Computed values

r2SCAN+rVV10 with HSE06 band edges gives a C atom occupying an O lattice site in SnO (space group Pmn2₁, No. 31) (at the defect's most favorable μ limit) a formation energy with Fermi level in mid gap of 3.75 eV.
r2SCAN with HSE06 band edges predicts that the Be self-interstitial in Be₂RbP₃O₁₀ (space group C2/c, No. 15) (at the defect's most favorable μ limit) has a formation energy with Fermi level in mid gap of 3.78 eV.
r2SCAN with HSE06 band edges gives an interstitial H atom in NdPS (space group Pnma, No. 62) (at the defect's most favorable μ limit) a formation energy with Fermi level in mid gap of 0.93 eV.
r2SCAN with HSE06 band edges gives the O self-interstitial in rhombohedral Ca₃SiO₅ (at the defect's most favorable μ limit) (remark: further charges may be stable; The perfect crystal gains by a distortion that a defect or a carrier set off in another calculation, so it is probably unstable at 0 K, and these numbers are for the undistorted form) a formation energy with Fermi level in mid gap of 0.85 eV.
r2SCAN+rVV10 with HSE06 band edges predicts that a Cl atom occupying an O lattice site in C₁₆H₆O₈Pb₂ (space group C2/m, No. 12) (Wyckoff 8j, x = 0.2, y = 0.19, z = 0.79, at equilibrium with the decomposition phases) has a formation energy with Fermi level in mid gap of 2.51 eV.
r2SCAN with HSE06 band edges gives a Cl atom occupying an O lattice site in MgBaTe₂O₇ (space group Ama2, No. 40) (8c site (0.01, 0.34, 0.81), most favorable growth conditions for this defect) a formation energy with Fermi level in mid gap of 1.81 eV.
r2SCAN with HSE06 band edges gives a N atom occupying an O lattice site in post-aragonite BaCO₃ (4e site at (0.25, 0.55, 0.63), most favorable growth conditions for the defect) a formation energy with Fermi level in mid gap of 1.68 eV.
r2SCAN+rVV10 with HSE06 band edges predicts that an O atom occupying an As lattice site in ZnK₄As₂ (space group R-3m, No. 166) (at the defect's most favorable μ limit) (remark: further charges may be stable) has a formation energy with Fermi level in mid gap of 0.47 eV.
r2SCAN with HSE06 band edges gives a N-site vacancy in Al₂GaN₃ (space group Cm, No. 8) (at (0.85, 0, 0.82) on Wyckoff site 2a, growth optimized to form this defect) (remark: further charges may be stable) a formation energy with Fermi level in mid gap of 1.96 eV.
r2SCAN with HSE06 band edges predicts that an Er atom occupying a Ca lattice site in CaAs₂O₆ (space group P-31m, No. 162) (at the defect's most favorable μ limit) has a formation energy with Fermi level in mid gap of 0.08 eV.
r2SCAN with HSE06 band edges gives a F atom occupying an O lattice site in Ti₃GeO₈ (space group C222, No. 21) (8l Wyckoff site, x = 0.25, y = 0.46, z = 0.75, chemical potential limit most favouring the defect) (remark: further charges may be stable) a formation energy with Fermi level in mid gap of -1.05 eV.
r2SCAN with HSE06 band edges predicts that the P self-interstitial in Al₂Sr₃P₄ (space group C2/c, No. 15) (at the defect's most favorable μ limit) has a formation energy with Fermi level in mid gap of 1.41 eV.
r2SCAN+rVV10 with HSE06 band edges gives N on Te's site in MoTe2 (space group P-6m2) (site 2h at 1/3 2/3 0.08, in the growth that favours it most) a formation energy with Fermi level in mid gap of 1.69 eV.
r2SCAN with HSE06 band edges gives antisite Te on the F sublattice in Sr₂TeF₂ (space group I4/mmm, No. 139) (at the defect's most favorable μ limit) a formation energy with Fermi level in mid gap of 3.45 eV.
r2SCAN+rVV10 with HSE06 band edges predicts that a C atom occupying a Sb lattice site in wurtzite AlSb (space group P6₃mc, No. 186) (at the defect's most favorable μ limit) has a formation energy with Fermi level in mid gap of 1.39 eV.
r2SCAN+rVV10 with HSE06 band edges predicts that a F atom occupying a Se lattice site in CdAg₂SiSe₄ (space group I-42m, No. 121) (at the defect's most favorable μ limit) has a formation energy with Fermi level in mid gap of 1.33 eV.
r2SCAN with HSE06 band edges predicts that an Al atom occupying a Si lattice site in okayamalite (Ca₂SiB₂O₇) (at the defect's most favorable μ limit) (remark: further charges may be stable) has a formation energy with Fermi level in mid gap of -0.86 eV.
r2SCAN with HSE06 band edges predicts that interstitial H in LaSiBO5 (space group P31) (in the growth that favours it most) has a formation energy with Fermi level in mid gap of 1.73 eV.
r2SCAN with HSE06 band edges gives Ba vacancy in BaCu2Se2 (space group Pnma) (in the growth that favours it most) a formation energy with Fermi level in mid gap of -0.38 eV.
r2SCAN with HSE06 band edges predicts that a Mg atom occupying a Cu lattice site in Ga₂CuAgSe₄ (space group I-4, No. 82) (at the defect's most favorable μ limit) has a formation energy with Fermi level in mid gap of 0.14 eV.
r2SCAN with HSE06 band edges predicts that an interstitial H atom in Pb₃Li₁₄Rb₂O₁₄ (space group Immm, No. 71) (at the defect's most favorable μ limit) (remark: further charges may be stable) has a formation energy with Fermi level in mid gap of 0.43 eV.
r2SCAN with HSE06 band edges gives a Nd atom occupying a Ca lattice site in Ta₂Ca₂O₇ (space group C2/m, No. 12) (at the defect's most favorable μ limit) a formation energy with Fermi level in mid gap of -0.84 eV.
r2SCAN with HSE06 band edges gives a La atom occupying a Sr lattice site in SrZrP₂O₈ (space group P-1, No. 2) (at the defect's most favorable μ limit) (remark: further charges may be stable) a formation energy with Fermi level in mid gap of -0.30 eV.
r2SCAN with HSE06 band edges gives an As-site vacancy in ZnBeGe₂As₄ (space group I-4, No. 82) (at the defect's most favorable μ limit) (remark: further charges may be stable) a formation energy with Fermi level in mid gap of 1.77 eV.
r2SCAN with HSE06 band edges gives an interstitial H atom in CuSrTeF (space group P4/nmm, No. 129) (at the defect's most favorable μ limit) a formation energy with Fermi level in mid gap of 1.72 eV.
r2SCAN+rVV10 with HSE06 band edges predicts that the In self-interstitial in wurtzite InSb (at the defect's most favorable μ limit) (remark: further charges may be stable) has a formation energy with Fermi level in mid gap of 0.87 eV.
r2SCAN+rVV10 with HSE06 band edges predicts that a P atom occupying a Se lattice site in Al₂BiSe₄ (space group P4/nnc, No. 126) (at the defect's most favorable μ limit) (remark: further charges may be stable) has a formation energy with Fermi level in mid gap of 0.78 eV.
r2SCAN with HSE06 band edges gives an interstitial H atom in CuSrSeF (space group P4/nmm, No. 129) (at the defect's most favorable μ limit) a formation energy with Fermi level in mid gap of 2.23 eV.
r2SCAN with HSE06 band edges predicts that an interstitial H atom in Zr₃HfO₈ (space group P1, No. 1) (at the defect's most favorable μ limit) has a formation energy with Fermi level in mid gap of 0.89 eV.
r2SCAN with HSE06 band edges gives O vacancy in YBiO3 (space group Pnma) (site 8d at 0.18 0.57 0.66, in the growth that favours it most) (remark: further charges may be stable) a formation energy with Fermi level in mid gap of 2.41 eV.
r2SCAN with HSE06 band edges predicts that an O-site vacancy in hexagonal InYO₃ (space group P6₃cm, No. 185) (6c site (0.31, 0, 0.1), most favorable growth conditions for this defect) (remark: further charges may be stable) has a formation energy with Fermi level in mid gap of -0.35 eV.
r2SCAN with HSE06 band edges gives a B-site vacancy in CaSiB₂O₆ (space group R-3, No. 148) (at the defect's most favorable μ limit) a formation energy with Fermi level in mid gap of 3.52 eV.